DFT results

Task: estimate the r²SCAN+rVV10 shifted to the HSE06 gap result for NaScAt4 (P2/m).
Answer: principal index of refraction at λ = 589 nm with vibration direction 40° from c 2.39, real part of the refractive index at 589 nm with the electric field 42° off the a axis 2.54 and refractive index for 589 nm light polarised parallel to the b-axis 2.68

Task: estimate the r²SCAN+rVV10 shifted to the HSE06 gap result for C9H12Cl2N4 (P-1, #2).
Answer: refractive index at 589 nm for light polarized at 34° to b 1.60, real part of the refractive index at 589 nm with the electric field 13° off the a axis 1.78 and principal index of refraction at λ = 589 nm with vibration direction 33° from c 1.86

Task: estimate the r²SCAN shifted to the HSE06 gap result for Ac2Ti2O5S2 (I4/mmm, #139).
Answer: ordinary refractive index at 589 nm 2.49 and refractive index along the c axis at 589 nm 2.50

Q: What does r²SCAN+rVV10 shifted to the HSE06 gap give for MnSn4Se5 (I4, #79)?
A: The ordinary refractive index at 589 nm is 5.48 and the refractive index along the c axis at 589 nm is 5.43.

Task: estimate the r²SCAN+rVV10 shifted to the HSE06 gap result for ScBr4 (C2/m).
Answer: principal index of refraction at λ = 589 nm with vibration direction 27° from c 1.85, refractive index for 589 nm light polarised parallel to the b-axis 1.86 and real part of the refractive index at 589 nm with the electric field 17° off the a axis 2.00

Task: estimate the r²SCAN+rVV10 shifted to the HSE06 gap result for KMgRhCl6 (P312, #149).
Answer: ordinary refractive index at 589 nm 1.88 and refractive index along the c axis at 589 nm 1.83

Q: What does r²SCAN+rVV10 shifted to the HSE06 gap give for Te3Cl2 (P2_1/c, #14)?
A: The real part of the refractive index at 589 nm with the electric field 22° off the a axis is 3.39, the refractive index for 589 nm light polarised parallel to the b-axis is 4.34 and the principal index of refraction at λ = 589 nm with vibration direction 50° from c is 6.26.

Q: What does r²SCAN+rVV10 shifted to the HSE06 gap give for Cs3Ca2PaS6 (C2/m, #12)?
A: The index of refraction at 589 nm for light polarized perpendicular to the ab-plane is 2.16, the index of refraction for a-polarized light (589 nm) is 2.19 and the refractive index for 589 nm light polarised parallel to the b-axis is 2.19.